Calculations on sodium monoxide (space group Pn-3m) with MACE-MPA-0+D3(BJ) (machine-learned potential) yield a volume of the conventional unit cell of 121.8 Å³, a number of atoms in the cell of 6 and a volume per atom of 20.30 Å³. Calculations on trigonal barium silicide (space group P-3m1) with LDA yield a unit-cell volume of 72.16 Å³ and a number of formula units Z of 1. With MACE-MPA-0 (machine-learned potential), we obtain for K1 La1 O6 Ti2 (space group Amm2) a unit cell volume (20 atoms) of 245.4 Å³. With PBEsol, we obtain for TiVWFe5Co4 (space group P1) a unit cell volume (Z = 1) of 132.2 Å³. With MACE-MPA-0 (machine-learned potential), we obtain for Hf1 Sn2 (space group Cmcm) a unit cell volume (Z = 4) of 270.9 Å³ and a volume per atom of 22.58 Å³. Calculations on Cd3 Se2 Sn3 Te4 (space group C2/m) with PET-MAD-S 1.6 (machine-learned potential) yield a cell volume V of 686.7 Å³ and a number of atoms in the cell of 24. With r2SCAN, we obtain for Ge2 Nb1 Si4 V2 (space group Fmm2) a volume of the conventional unit cell (Z = 4) of 501.6 Å³. With PBEsol, we obtain for Ge1 O3 Ti1 (space group R-3) a unit cell volume (hexagonal axes) of 420.2 Å³ and a number of formula units Z of 6.